beta-MnS (F-43m) was studied in DFT (r2SCAN), where its elastic constant (C11) equals 74.8 GPa, its elastic constant (C12) equals 52.4 GPa and its elastic constant (C44) equals 25.0 GPa. Co$_{4}$CuAl$_{5}$ (P4/mmm, tetragonal) was studied in DFT (r2SCAN), where its elastic constant (C11) equals 284 GPa, its elastic constant (C12) equals 111 GPa, its elastic constant (C13) equals 121 GPa, its elastic constant (C33) equals 247 GPa, its elastic constant (C44) equals 148 GPa and its elastic constant (C66) equals 144 GPa. Y$_{2}$TiSnO$_{7}$ (Imma, orthorhombic) was studied in DFT (r2SCAN), where its elastic constant (C11) equals 315 GPa, its elastic constant (C12) equals 132 GPa, its elastic constant (C13) equals 107 GPa, its elastic constant (C22) equals 356 GPa, its elastic constant (C23) equals 127 GPa and its elastic constant (C33) equals 344 GPa. CoSeO3·H2O (P21/c) was studied in r²SCAN+U+rVV10, where its elastic constant (C44) equals 18.2 GPa, its elastic constant (C55) equals 32.5 GPa, its elastic constant (C66) equals 17.0 GPa, its elastic constant (C15) equals -6.0 GPa, its elastic constant (C25) equals 2.3 GPa and its elastic constant (C35) equals 1.9 GPa. Within DFT (r2SCAN), PdAu5In2 (Pbam) is found to have an elastic constant (C11) of 159 GPa, an elastic constant (C12) of 116 GPa, an elastic constant (C13) of 130 GPa, an elastic constant (C22) of 158 GPa, an elastic constant (C23) of 129 GPa and an elastic constant (C33) of 149 GPa. Within DFT (r2SCAN), SrYCuSe$_{3}$ (Cmcm, orthorhombic) (remark: elastically unstable) is found to have an elastic constant (C11) of 119 GPa, an elastic constant (C12) of 34.1 GPa, an elastic constant (C13) of 22.0 GPa, an elastic constant (C22) of 78.5 GPa, an elastic constant (C23) of 30.3 GPa and an elastic constant (C33) of 98.3 GPa. Sr$_{3}$Cu$_{2}$Sn$_{4}$ (C2/m, monoclinic) was studied in DFT (r2SCAN), where its elastic constant (C11) equals 70.2 GPa, its elastic constant (C12) equals 27.5 GPa, its elastic constant (C13) equals 31.2 GPa, its elastic constant (C22) equals 107 GPa, its elastic constant (C23) equals 32.3 GPa and its elastic constant (C33) equals 77.8 GPa. La$_{4}$C$_{2}$Cl$_{5}$ (Immm, orthorhombic) was studied in r²SCAN+rVV10, where its elastic constant (C44) equals 15.9 GPa, its elastic constant (C55) equals 20.5 GPa and its elastic constant (C66) equals 31.4 GPa. Within DFT (r2SCAN), Ca$_{3}$Zn$_{2}$Al$_{9}$ (Immm, orthorhombic) is found to have an elastic constant (C44) of 48.0 GPa, an elastic constant (C55) of 40.1 GPa and an elastic constant (C66) of 45.1 GPa. Ca7CuPt2O12 (C2) was studied in r²SCAN and HSE06, where its elastic constant (C46) equals 10.5 GPa. La$_{8}$As$_{4}$PSe$_{3}$ (R-3m, rhombohedral) was studied in r²SCAN+rVV10, where its elastic constant (C11) equals 130 GPa, its elastic constant (C12) equals 39.4 GPa, its elastic constant (C13) equals 55.2 GPa, its elastic constant (C33) equals 112 GPa, its elastic constant (C44) equals 61.2 GPa and its elastic constant (C14) equals -22.7 GPa. Within r²SCAN+rVV10, C8H8N18O8 (P-1) is found to have an elastic constant (C44) of 15.5 GPa, an elastic constant (C55) of 8.5 GPa, an elastic constant (C66) of 16.3 GPa, an elastic constant (C14) of 0.5 GPa, an elastic constant (C15) of 3.1 GPa and an elastic constant (C16) of -18.8 GPa.